Ta5Hf (space group Cmmm) was studied in r2SCAN, where its orbital-resolved DOS at E_F for Hf 5d (eV⁻¹ per Hf atom) equals 1.08 and its orbital-resolved DOS at E_F for Ta 5d (eV⁻¹ per Ta atom) equals 1.08.